Simulation summary

crystal; space group; case; functional; remark; result
Tl₂BaMo₂O₈; No. 166; -; DFT (r2SCAN); has imaginary modes; "electronic permittivity 3.85; refractive index 1.96; birefringence 0.006; reflectance below the gap 0.106; electronic polarisability 27.2 Å³ per formula unit; highest polar longitudinal frequency 923 cm-1"
tetragonal TiAl(101)/monoclinic LaTaO₄(001) stack; -; -; r²SCAN+rVV10; -; "shortest distance across 1.89 Å; interface dipole 1.53 eV"
CaMgIn; P4/nmm; at 4 GPa; LDA (VWN); -; density of states within about 0.2 eV of the Fermi level 0.428 states/eV per atom
Cd(0001) on TiN(110) (rock salt structure); -; -; r²SCAN+rVV10; -; "work of separation 1.58 J/m²; work of adhesion (at most twice the metal's surface energy) 0.919 J/m²; contact angle 0 degrees; spacing 2.51 Å"